Computed values

Calculations on Mo16AgAu (C2/m) with r²SCAN yield a smallest first-neighbour distance of silver of 2.813 Å and a d_max from Ag to its first coordination shell of 3.173 Å.